Simulation summary

compound & symmetry & functional & result \\
\hline
TiS & R3̄m & r2SCAN meta-GGA & volume of the unit cell (hexagonal axes) 378.0 Å³; number of formula units Z 12 \\
PrPt & Cmcm & r2SCAN+rVV10 & unit-cell volume (8 atoms) 194.4 Å³ \\
BaLaY₃Si₃O₁₃ & P2₁ & r2SCAN meta-GGA & unit cell volume 554.8 Å³; number of formula units Z 2; volume per atom 13.21 Å³ \\
SrAl₂O₄ & Ama2 & MS1 & unit-cell volume (28 atoms) 392.7 Å³ \\
Mg₂GeO₄ & P3̄m1 & r2SCAN meta-GGA & volume of the conventional unit cell (Z = 2) 153.7 Å³ \\
W₃Mo₂Ge₂Si₈ & C2/m & r2SCAN meta-GGA & volume of the conventional unit cell 411.7 Å³; number of formula units Z 2 \\
Nb₂Ta₃ & C2/m & HSE06 hybrid DFT & unit cell volume (10 atoms) 180.2 Å³ \\
rutile (TiO₂) & - & PET-OMAD-S+D3(BJ) (machine-learned potential) & volume of the conventional unit cell (6 atoms) 60.94 Å³; volume per atom 10.16 Å³ \\
MgCu2-type ZrFe₂ & - & BLYP & volume of the unit cell (24 atoms) 359.8 Å³ \\
HFeO2 & P-1 & DFT (PBE) & unit-cell volume 71.24 Å³; number of formula units Z 2; volume per atom 8.905 Å³ \\
TlSc(CO₃)₂ & C2/c & r2SCAN meta-GGA & conventional cell volume (Z = 4) 526.4 Å³; volume per atom 13.16 Å³ \\
delafossite YCuO₂ & R3̄m & PET-MAD-S 1.6+D3(BJ) (machine-learned potential) & cell volume V (hexagonal axes, 12 atoms) 181.9 Å³ \\
CsCuC₂ & P4₂/mmc & r2SCAN meta-GGA & cell volume V (Z = 2) 223.9 Å³ \\
BaTiPCl & R3m & PW91 & cell volume V (hexagonal axes, Z = 3) 292.0 Å³; volume per atom 24.33 Å³ \\
NdZnIn₃ & I4mm & DFT (PBEsol) & cell volume 239.2 Å³; number of atoms in the cell 10; volume per atom 23.92 Å³ \\
CaWO₄ & I4₁/a & r2SCAN meta-GGA & conventional cell volume 311.5 Å³; number of formula units Z 4 \\
Cs₂SnBr₄I₂ & I4/mmm & PET-OMat-S+D3(BJ) (machine-learned potential) & unit cell volume 702.5 Å³; number of atoms in the cell 18; volume per atom 39.03 Å³ \\
PdF₂ & P2₁/c & r2SCAN meta-GGA & cell volume V 181.6 Å³; number of atoms in the cell 12 \\
Mg₃InHf₄Co₆ & Pm & HSE06 hybrid DFT & cell volume V 223.4 Å³; number of formula units Z 1; volume per atom 15.95 Å³ \\
CuIn₂ & P3̄m1 & PBE+D3(BJ) & volume of the conventional unit cell 61.59 Å³; number of atoms in the cell 3 \\
CsUO₃Cl & P2₁/m & r2SCAN meta-GGA & unit cell volume 277.7 Å³; number of formula units Z 2 \\
Ga₄SbAs₃ & P4̄3m & DFT (PBE) & unit cell volume 202.1 Å³; number of atoms in the cell 8 \\
CoMnGaCrN₄ & Pc & r2SCAN meta-GGA & volume of the conventional unit cell 178.4 Å³; number of atoms in the cell 16 \\
MgZnAsCl & P3m1 & PET-OMat-S (machine-learned potential) & cell volume (4 atoms) 108.5 Å³; volume per atom 27.12 Å³ \\
antipolar orthorhombic ZrO₂ & - & HSE06 hybrid DFT & unit cell volume (Z = 8) 268.6 Å³ \\
CaRu₂O₅ & Cmcm & r2SCAN meta-GGA & conventional cell volume (32 atoms) 373.8 Å³; volume per atom 11.68 Å³ \\
pyrochlore Cd₂Ta₂O₇ & - & DFT (PBE) & volume of the unit cell 1146 Å³; number of atoms in the cell 88; volume per atom 13.02 Å³ \\
BaAl₂TiO₆ & P2₁/m & DFT (PBEsol) & cell volume V 268.2 Å³; number of formula units Z 2 \\
GdPt2Si2 & P4/nmm & r2SCAN meta-GGA & cell volume V (Z = 2) 173.3 Å³ \\
AgFeNbO₄ & P4₁22 & PBE+U & unit cell volume 371.0 Å³; number of formula units Z 4 \\
Cu3Au-type Ni₃Pt & - & EAM (force field) & cell volume V 45.80 Å³; number of atoms in the cell 4 \\
RbAuC₄ & Fmmm & r2SCAN+rVV10 & unit-cell volume 842.9 Å³; number of formula units Z 8; volume per atom 17.56 Å³ \\